First-principles data

orthorhombic TiAlSi (Cmcm, No. 63) by r2SCAN -> conventional cell volume (Z = 4) 178.4 Å³
wolframite InTaO4 by r2SCAN+rVV10 -> conventional cell volume (Z = 2) 143.9 Å³
orthorhombic AcRh2Sn (Cmcm, No. 63) by r2SCAN -> conventional cell volume 367.7 Å³, number of atoms in the cell 16
Na2ZnGe2Se6 (I4/mcm) by RPBE -> conventional cell volume (44 atoms) 1315 Å³
Na3In3SeS5 (P31m) by r2SCAN -> conventional cell volume 259.9 Å³, number of formula units Z 1, volume per atom 21.66 Å³
orthorhombic In3SeS2 (Cmcm, No. 63) by r2SCAN+rVV10 -> conventional cell volume (Z = 8) 1321 Å³
CuGa3O5 (P63/mmc) by r2SCAN -> conventional cell volume (18 atoms) 192.2 Å³, volume per atom 10.68 Å³
rhombohedral CaBi2ZrO6 (R-3, No. 148) by optB88-vdW -> conventional cell volume (hexagonal axes, 30 atoms) 459.9 Å³
tetragonal CrRh5 (P4/mmm, No. 123) by r2SCAN -> conventional cell volume 80.28 Å³, number of atoms in the cell 6
tetragonal HfTiSi2 (P4/mmm, No. 123) by PET-OMat-S (machine-learned potential) -> conventional cell volume 72.02 Å³, number of formula units Z 1
tetragonal Hf2Ru (P4/mmm, No. 123) by MS0 -> conventional cell volume (Z = 2) 108.7 Å³
tetragonal ScAg2 (I4/mmm, No. 139) by LDA -> conventional cell volume (Z = 2) 104.0 Å³
Ge2Si (P-62m) by r2SCAN -> conventional cell volume (Z = 3) 161.0 Å³
LiIrSi2O6 (R3) by r2SCAN -> conventional cell volume (hexagonal axes, Z = 3) 256.9 Å³
tetragonal TiSi5N8 (I-4, No. 82) by GFN1-xTB (tight binding) -> conventional cell volume (Z = 2) 291.2 Å³
AlB2-type TaB2 (P6/mmm) by PET-OMat-S (machine-learned potential) -> conventional cell volume (Z = 1) 27.65 Å³